DFT results

GaAlN2 (space group P3m1)
functional: r²SCAN
rms displacement along one axis at 0 K (Ga): 0.034 Å
rms displacement along one axis at 0 K (Al): 0.042 Å
rms displacement along one axis at 0 K (N): 0.048 Å